Simulation summary

Task: estimate the r2SCAN result for Ca₅Ga₆ (space group No. 65).
Answer: imaginary part of the interband dielectric function at 3 eV 9.7 and imaginary part of the interband dielectric function at 5 eV 5.9

Q: What does r2SCAN give for CaNi₂Cu₃ (space group No. 191)?
A: The imaginary part of the interband dielectric function at 0.5 eV is 71, the imaginary part of the interband dielectric function at 0.75 eV is 47, the imaginary part of the interband dielectric function at 1 eV is 35, the imaginary part of the interband dielectric function at 1.25 eV is 23, the imaginary part of the interband dielectric function at 1.5 eV is 17 and the imaginary part of the interband dielectric function at 2 eV is 14.

Q: What does r2SCAN give for BaPt2As2 (space group P21/m)?
A: The imaginary part of the interband dielectric function at 0.5 eV is 47, the imaginary part of the interband dielectric function at 0.75 eV is 22, the imaginary part of the interband dielectric function at 1 eV is 23, the imaginary part of the interband dielectric function at 1.25 eV is 24, the imaginary part of the interband dielectric function at 1.5 eV is 16 and the imaginary part of the interband dielectric function at 2 eV is 10.

Task: estimate the r2SCAN result for IrCuAg (space group No. 129).
Answer: imaginary part of the interband dielectric function at 0.5 eV 69, imaginary part of the interband dielectric function at 0.75 eV 65, imaginary part of the interband dielectric function at 1 eV 55, imaginary part of the interband dielectric function at 1.25 eV 53, imaginary part of the interband dielectric function at 1.5 eV 47 and imaginary part of the interband dielectric function at 2 eV 25